DFT results

Within DFT-r2SCAN, Zr3Be2C3 in R3m is found to have a volume of the conventional unit cell (hexagonal axes) of 266.4 Å³ and a number of atoms in the cell of 24.

Hf$_3$NbO$_8$ in Cmmm, No. 65 was studied in DFT-PBEsol, where its volume of the conventional unit cell equals 253.3 Å³ and its number of atoms in the cell equals 24.

Within DFT-r2SCAN, BCLi$_2$ in P$\bar{6}$m2, No. 187 is found to have a volume of the conventional unit cell of 40.44 Å³ and a number of atoms in the cell of 4.

HfIn$_4$O$_8$ in C2/m, No. 12 was studied in r2SCAN+D3(BJ), where its volume of the conventional unit cell (26 atoms) equals 377.5 Å³ and its volume per atom equals 14.52 Å³.

Pd$_2$PtW in I4/mmm, No. 139 was studied in DFT-r2SCAN, where its volume of the conventional unit cell equals 120.0 Å³ and its number of formula units Z equals 2.

Within DFT-PBEsol, Na2Li4AsSb in Pmm2 is found to have a volume of the conventional unit cell (8 atoms) of 162.2 Å³.

Within r2SCAN+rVV10, O$_4$SeZn in Pnma, No. 62 is found to have a volume of the conventional unit cell (24 atoms) of 293.0 Å³.

Within PET-OMAD-S (machine-learned potential), TiNbC2 in P4/mmm is found to have a volume of the conventional unit cell of 41.96 Å³ and a number of atoms in the cell of 4.

Br$_6$CaCs$_2$La in R3m, No. 160 was studied in DFT-r2SCAN, where its volume of the conventional unit cell (hexagonal axes) equals 2351 Å³ and its number of formula units Z equals 6.

C$_7$H$_5$NS$_5$ in P$\bar{1}$, No. 2 was studied in r2SCAN+D3(BJ), where its volume of the conventional unit cell (36 atoms) equals 492.6 Å³ and its volume per atom equals 13.68 Å³.

LaLiP$_2$Sn in R3m, No. 160 was studied in DFT-r2SCAN, where its volume of the conventional unit cell (hexagonal axes) equals 711.6 Å³, its number of atoms in the cell equals 30 and its volume per atom equals 23.72 Å³.

AlGe$_2$Mo in P4$_2$nm, No. 102 was studied in DFT-r2SCAN, where its volume of the conventional unit cell equals 303.5 Å³ and its number of formula units Z equals 4.

Within PET-OMAD-S (machine-learned potential), ordered In$_{0.5}$Al$_{0.5}$P$_{0.25}$Sb$_{0.75}$ in P3m1, No. 156 is found to have a volume of the conventional unit cell (8 atoms) of 234.8 Å³ and a volume per atom of 29.35 Å³.

I$_2$O$_5$ in P$\bar{1}$, No. 2 was studied in r2SCAN+D3, where its volume of the conventional unit cell equals 212.7 Å³ and its number of atoms in the cell equals 14.

Within DFT-r2SCAN, Bi$_6$NbO$_{12}$ in R$\bar{3}$, No. 148 is found to have a volume of the conventional unit cell (hexagonal axes, 57 atoms) of 872.7 Å³.

Within DFT-r2SCAN, tetragonal MoO$_6$Pr$_2$ in I4$_1$/acd, No. 142 is found to have a volume of the conventional unit cell of 1054 Å³ and a number of atoms in the cell of 72.